## Ca3PuBr8 in R-3m
r²SCAN+rVV10 results
computed bandgap energy: 0.38 eV

## Cs2TlGaTe4 in C2
HSE06 results
computed bandgap energy: 1.69 eV

## La2RhZn3Ga4 in P-4m2
r2SCAN results
computed bandgap energy: 0.00 eV